Compound & Symmetry & Functional & Result \\
\hline
MgIrAl & P6̄2m, no. 189 & r2SCAN & ΔE_hull 110 meV/atom; cohesive energy (E_coh) 4.75 eV per atom; electronic density of states at the Fermi level N(EF) 0.31 per eV per atom; Sommerfeld parameter γ from the bare DOS at EF 2.19 mJ/(mol K²); crystal density 8.30 g/cm³; energy of formation including the spin-orbit interaction -0.586 eV per atom \\
NiCu5Zn2 & P4/mmm & r2SCAN & ΔE_hull 23 meV/atom; cohesive energy (E_coh) 3.46 eV per atom; electronic density of states at the Fermi level N(EF) 0.37 per eV per atom; Sommerfeld parameter γ from the bare DOS at EF 6.96 mJ/(mol K²); crystal density 8.98 g/cm³ \\
Y₃In₃ZrTe₈ & R3̄m, no. 166 & r2SCAN+rVV10 & ΔE_hull 32 meV/atom; cohesive energy (E_coh) 4.24 eV per atom; electronic density of states at the Fermi level N(EF) 0.07 per eV per atom; Sommerfeld parameter γ from the bare DOS at EF 2.7 mJ/(mol K²); crystal density 5.63 g/cm³; energy of formation including the spin-orbit interaction -1.102 eV per atom \\
CaY₄Rh₅ & P4/mmm, no. 123 & r2SCAN & ΔE_hull 3 meV/atom; cohesive energy (E_coh) 5.36 eV per atom; electronic density of states at the Fermi level N(EF) 0.38 per eV per atom; Sommerfeld parameter γ from the bare DOS at EF 8.9 mJ/(mol K²); crystal density 7.59 g/cm³ \\
Ba₂Ag₄GeSb₃ & P4̄m2, no. 115 & r2SCAN+rVV10 & ΔE_hull 47 meV/atom; cohesive energy (E_coh) 3.48 eV per atom; electronic density of states at the Fermi level N(EF) 0.34 per eV per atom; Sommerfeld parameter γ from the bare DOS at EF 8.0 mJ/(mol K²); crystal density 7.36 g/cm³; energy of formation including the spin-orbit interaction -0.524 eV per atom \\
Ba₂PtInO₆ & R3̄m, no. 166 & r2SCAN & ΔE_hull 35 meV/atom; cohesive energy (E_coh) 4.83 eV per atom; electronic density of states at the Fermi level N(EF) 0.48 per eV per atom; Sommerfeld parameter γ from the bare DOS at EF 11.4 mJ/(mol K²); crystal density 7.64 g/cm³; energy of formation including the spin-orbit interaction -1.927 eV per atom \\
SrLaIn & P3m1, no. 156 & r2SCAN & ΔE_hull 73 meV/atom; cohesive energy (E_coh) 3.14 eV per atom; electronic density of states at the Fermi level N(EF) 0.20 per eV per atom; Sommerfeld parameter γ from the bare DOS at EF 1.41 mJ/(mol K²); crystal density 5.33 g/cm³ \\
Ta2NbGe & Cmcm & r2SCAN & ΔE_hull 56 meV/atom; cohesive energy (E_coh) 6.86 eV per atom; electronic density of states at the Fermi level N(EF) 0.46 per eV per atom; Sommerfeld parameter γ from the bare DOS at EF 4.32 mJ/(mol K²); crystal density 12.54 g/cm³; energy of formation including the spin-orbit interaction -0.307 eV per atom \\
Ca₃Ag₇Zn₂ & R3̄m, no. 166 & r2SCAN & ΔE_hull 17 meV/atom; cohesive energy (E_coh) 2.67 eV per atom; electronic density of states at the Fermi level N(EF) 0.51 per eV per atom; Sommerfeld parameter γ from the bare DOS at EF 14.4 mJ/(mol K²); crystal density 6.75 g/cm³ \\
Pd₂AlBi & P4/mmm, no. 123 & r2SCAN & ΔE_hull 123 meV/atom; cohesive energy (E_coh) 4.02 eV per atom; electronic density of states at the Fermi level N(EF) 0.37 per eV per atom; Sommerfeld parameter γ from the bare DOS at EF 3.44 mJ/(mol K²); crystal density 10.39 g/cm³; energy of formation including the spin-orbit interaction -0.469 eV per atom \\
MgRh₂Bi & P4/mmm, no. 123 & r2SCAN & ΔE_hull 90 meV/atom; cohesive energy (E_coh) 4.02 eV per atom; electronic density of states at the Fermi level N(EF) 0.32 per eV per atom; Sommerfeld parameter γ from the bare DOS at EF 3.00 mJ/(mol K²); crystal density 10.84 g/cm³; energy of formation including the spin-orbit interaction -0.248 eV per atom \\
PuRu₂SiC & Cmcm, no. 63 & r2SCAN & ΔE_hull 0.0 meV/atom; cohesive energy (E_coh) 6.17 eV per atom; electronic density of states at the Fermi level N(EF) 0.80 per eV per atom; Sommerfeld parameter γ from the bare DOS at EF 9.45 mJ/(mol K²); crystal density 10.64 g/cm³; energy of formation including the spin-orbit interaction -0.552 eV per atom \\
CaRuSb₂ & P4/nmm, no. 129 & r2SCAN & ΔE_hull 73 meV/atom; cohesive energy (E_coh) 3.96 eV per atom; electronic density of states at the Fermi level N(EF) 0.43 per eV per atom; Sommerfeld parameter γ from the bare DOS at EF 4.04 mJ/(mol K²); crystal density 6.55 g/cm³; energy of formation including the spin-orbit interaction -0.590 eV per atom \\
BaMg₆Al₂ & P4/mmm, no. 123 & r2SCAN & ΔE_hull 18 meV/atom; cohesive energy (E_coh) 2.26 eV per atom; electronic density of states at the Fermi level N(EF) 0.37 per eV per atom; Sommerfeld parameter γ from the bare DOS at EF 7.92 mJ/(mol K²); crystal density 2.47 g/cm³ \\
MgHf2Ni2 & P4/mbm & r2SCAN & ΔE_hull 27 meV/atom; cohesive energy (E_coh) 5.12 eV per atom; electronic density of states at the Fermi level N(EF) 0.64 per eV per atom; Sommerfeld parameter γ from the bare DOS at EF 7.55 mJ/(mol K²); crystal density 9.94 g/cm³; energy of formation including the spin-orbit interaction -0.378 eV per atom \\
ScCuGa & P6₃/mmc, no. 194 & r2SCAN & ΔE_hull 20 meV/atom; cohesive energy (E_coh) 4.13 eV per atom; electronic density of states at the Fermi level N(EF) 0.45 per eV per atom; Sommerfeld parameter γ from the bare DOS at EF 3.21 mJ/(mol K²); crystal density 6.03 g/cm³ \\